Simulation summary

formula, space group, case, theory, V/N [Å^3/atom]
silver lead telluride Ag2PbTe2, "P-3m1, no. 164", -, r2SCAN, 28.7
potassium calcium titanium selenide K2CaTiSe4, "P-1, no. 2", "ordered, space group P2/m", PBEsol, 26.0